Calculated properties

## potassium iron molybdenum oxide (KFeMo2O8) [C2/c, no. 15]
r2SCAN+U results
phonon contribution to the Helmholtz free energy (T = 50 K): 67 meV atom⁻¹
phonon contribution to the Helmholtz free energy (T = 100 K): 64 meV atom⁻¹
phonon contribution to the Helmholtz free energy (T = 200 K): 51 meV atom⁻¹
phonon contribution to the Helmholtz free energy (T = 298 K): 31 meV atom⁻¹
phonon contribution to the Helmholtz free energy (T = 600 K): -69 meV atom⁻¹
phonon contribution to the Helmholtz free energy (T = 1000 K): -255 meV atom⁻¹

## C4H4CdN10 [Pbcn]
r2SCAN+rVV10 results
phonon contribution to the Helmholtz free energy (T = 50 K): 175 meV atom⁻¹
phonon contribution to the Helmholtz free energy (T = 100 K): 174 meV atom⁻¹
phonon contribution to the Helmholtz free energy (T = 200 K): 169 meV atom⁻¹
phonon contribution to the Helmholtz free energy (T = 298 K): 159 meV atom⁻¹
phonon contribution to the Helmholtz free energy (T = 600 K): 109 meV atom⁻¹
phonon contribution to the Helmholtz free energy (T = 1000 K): 1 meV atom⁻¹

## Hg2GeSiAs4 [I-4]
r2SCAN+rVV10 results
phonon contribution to the Helmholtz free energy (T = 50 K): 29 meV atom⁻¹
phonon contribution to the Helmholtz free energy (T = 100 K): 23 meV atom⁻¹
phonon contribution to the Helmholtz free energy (T = 200 K): -1 meV atom⁻¹
phonon contribution to the Helmholtz free energy (T = 298 K): -36 meV atom⁻¹
phonon contribution to the Helmholtz free energy (T = 600 K): -184 meV atom⁻¹
phonon contribution to the Helmholtz free energy (T = 1000 K): -441 meV atom⁻¹

## CsMn4Cl9 [I41/a]
r2SCAN+U+rVV10 results
phonon contribution to the Helmholtz free energy (T = 50 K): 28 meV atom⁻¹
phonon contribution to the Helmholtz free energy (T = 100 K): 23 meV atom⁻¹
phonon contribution to the Helmholtz free energy (T = 200 K): 1 meV atom⁻¹
phonon contribution to the Helmholtz free energy (T = 298 K): -33 meV atom⁻¹
phonon contribution to the Helmholtz free energy (T = 600 K): -177 meV atom⁻¹
phonon contribution to the Helmholtz free energy (T = 1000 K): -429 meV atom⁻¹

## In2SnTe [I-42d]
r2SCAN+rVV10 results
phonon contribution to the Helmholtz free energy (T = 50 K): 18 meV atom⁻¹
phonon contribution to the Helmholtz free energy (T = 100 K): 10 meV atom⁻¹
phonon contribution to the Helmholtz free energy (T = 200 K): -21 meV atom⁻¹
phonon contribution to the Helmholtz free energy (T = 298 K): -64 meV atom⁻¹
phonon contribution to the Helmholtz free energy (T = 600 K): -239 meV atom⁻¹
phonon contribution to the Helmholtz free energy (T = 1000 K): -531 meV atom⁻¹

## CuMgO2 [Cmme]
r²SCAN results
phonon contribution to the Helmholtz free energy (T = 50 K): 63 meV atom⁻¹
phonon contribution to the Helmholtz free energy (T = 100 K): 62 meV atom⁻¹
phonon contribution to the Helmholtz free energy (T = 200 K): 55 meV atom⁻¹
phonon contribution to the Helmholtz free energy (T = 298 K): 41 meV atom⁻¹
phonon contribution to the Helmholtz free energy (T = 600 K): -41 meV atom⁻¹
phonon contribution to the Helmholtz free energy (T = 1000 K): -205 meV atom⁻¹

## pyrolusite (MnO2)
r2SCAN+U results
phonon contribution to the Helmholtz free energy (T = 50 K): 83 meV atom⁻¹
phonon contribution to the Helmholtz free energy (T = 100 K): 82 meV atom⁻¹
phonon contribution to the Helmholtz free energy (T = 200 K): 78 meV atom⁻¹
phonon contribution to the Helmholtz free energy (T = 298 K): 67 meV atom⁻¹
phonon contribution to the Helmholtz free energy (T = 600 K): 3 meV atom⁻¹
phonon contribution to the Helmholtz free energy (T = 1000 K): -137 meV atom⁻¹

## SrAgO2 [C2/m]
r²SCAN results
phonon contribution to the Helmholtz free energy (T = 50 K): 46 meV atom⁻¹
phonon contribution to the Helmholtz free energy (T = 100 K): 43 meV atom⁻¹
phonon contribution to the Helmholtz free energy (T = 200 K): 28 meV atom⁻¹
phonon contribution to the Helmholtz free energy (T = 298 K): 4 meV atom⁻¹
phonon contribution to the Helmholtz free energy (T = 600 K): -110 meV atom⁻¹
phonon contribution to the Helmholtz free energy (T = 1000 K): -319 meV atom⁻¹

## vanadium cobalt antimonide (V4Co5Sb5) [I-4, no. 82]
r²SCAN results
phonon contribution to the Helmholtz free energy (T = 50 K): 39 meV atom⁻¹
phonon contribution to the Helmholtz free energy (T = 100 K): 37 meV atom⁻¹
phonon contribution to the Helmholtz free energy (T = 200 K): 23 meV atom⁻¹
phonon contribution to the Helmholtz free energy (T = 298 K): -1 meV atom⁻¹
phonon contribution to the Helmholtz free energy (T = 600 K): -116 meV atom⁻¹
phonon contribution to the Helmholtz free energy (T = 1000 K): -328 meV atom⁻¹

## BaCo3O6 [C2/m]
r2SCAN+U results
phonon contribution to the Helmholtz free energy (T = 50 K): 77 meV atom⁻¹
phonon contribution to the Helmholtz free energy (T = 100 K): 76 meV atom⁻¹
phonon contribution to the Helmholtz free energy (T = 200 K): 69 meV atom⁻¹
phonon contribution to the Helmholtz free energy (T = 298 K): 55 meV atom⁻¹
phonon contribution to the Helmholtz free energy (T = 600 K): -19 meV atom⁻¹
phonon contribution to the Helmholtz free energy (T = 1000 K): -171 meV atom⁻¹

## scandium nickel silicide (ScNi2Si3) [I4/mmm, no. 139]
r²SCAN results
phonon contribution to the Helmholtz free energy (T = 50 K): 48 meV atom⁻¹
phonon contribution to the Helmholtz free energy (T = 100 K): 47 meV atom⁻¹
phonon contribution to the Helmholtz free energy (T = 200 K): 36 meV atom⁻¹
phonon contribution to the Helmholtz free energy (T = 298 K): 16 meV atom⁻¹
phonon contribution to the Helmholtz free energy (T = 600 K): -84 meV atom⁻¹
phonon contribution to the Helmholtz free energy (T = 1000 K): -275 meV atom⁻¹

## barium bismuth manganese sulfide (Ba2BiMnS5) [Cmc21, no. 36]
r2SCAN+rVV10 results
phonon contribution to the Helmholtz free energy (T = 50 K): 28 meV atom⁻¹
phonon contribution to the Helmholtz free energy (T = 100 K): 23 meV atom⁻¹
phonon contribution to the Helmholtz free energy (T = 298 K): -34 meV atom⁻¹
phonon contribution to the Helmholtz free energy (T = 600 K): -180 meV atom⁻¹
phonon contribution to the Helmholtz free energy (T = 1000 K): -432 meV atom⁻¹